- TlBS2 (R-3m), at 600 K: DFT (r2SCAN) lattice thermal conductivity within one 100 nm grain (a) 0.77 W/(m K), lattice thermal conductivity within one 100 nm grain (b) 0.77 W/(m K), lattice thermal conductivity within one 100 nm grain (c) 0.20 W/(m K)
- NiFeZr2Sb2 (No. 160), T/K = 600: DFT (r2SCAN) lattice thermal conductivity within one 100 nm grain (a) 6.0 W/(m K), lattice thermal conductivity within one 100 nm grain (b) 6.0 W/(m K), lattice thermal conductivity within one 100 nm grain (c) 6.1 W/(m K)
- Ga2SeS (No. 164), T/K = 300: r2SCAN+rVV10 lattice thermal conductivity within one 100 nm grain (a) 13 W/(m K), lattice thermal conductivity within one 100 nm grain (b) 13 W/(m K), lattice thermal conductivity within one 100 nm grain (c) 0.68 W/(m K)
- CuMn2P3O12 (No. 2), T/K = 300: r2SCAN+U lattice thermal conductivity within one 100 nm grain (a) 1.7 W/(m K), lattice thermal conductivity within one 100 nm grain (b) 1.8 W/(m K), lattice thermal conductivity within one 100 nm grain (c) 1.6 W/(m K)
- KMoO2(AsO4) (Pnma), at 300 K: DFT (r2SCAN) lattice thermal conductivity within one 100 nm grain (a) 1.3 W/(m K), lattice thermal conductivity within one 100 nm grain (b) 2.4 W/(m K), lattice thermal conductivity within one 100 nm grain (c) 0.89 W/(m K)
- Al2MgTeS6 (No. 15), T/K = 300: DFT (r2SCAN) lattice thermal conductivity within one 100 nm grain (a) 1.7 W/(m K), lattice thermal conductivity within one 100 nm grain (b) 1.4 W/(m K), lattice thermal conductivity within one 100 nm grain (c) 2.5 W/(m K)
- keutschite (Cu2AgAsS4), T/K = 300: DFT (r2SCAN) lattice thermal conductivity within one 100 nm grain (a) 1.0 W/(m K), lattice thermal conductivity within one 100 nm grain (b) 1.0 W/(m K), lattice thermal conductivity within one 100 nm grain (c) 0.72 W/(m K)
- K2Co(H2P2O7)2·2H2O (No. 2), T/K = 300: r2SCAN+U lattice thermal conductivity within one 100 nm grain (a) 1.3 W/(m K), lattice thermal conductivity within one 100 nm grain (b) 1.1 W/(m K), lattice thermal conductivity within one 100 nm grain (c) 1.2 W/(m K)
- SnMnCu2Te3S (No. 8), T/K = 300: r2SCAN+rVV10 lattice thermal conductivity within one 100 nm grain (a) 2.9 W/(m K), lattice thermal conductivity within one 100 nm grain (b) 2.5 W/(m K), lattice thermal conductivity within one 100 nm grain (c) 2.4 W/(m K)